Computed values

tetragonal In8 La1 Pd4 (I4/mmm, tetragonal)
functional: r²SCAN
unscreened plasma energy of free electrons: 4.34 eV
least unscreened plasma energy over polarisations: 4.13 eV
lowest plasmon: 12.00 eV
plasmonic quality −ε1/ε2 at 633 nm: 0.27
sunlight absorbed by an opaque piece: 37 %
daylight through a 10 nm film: 22 %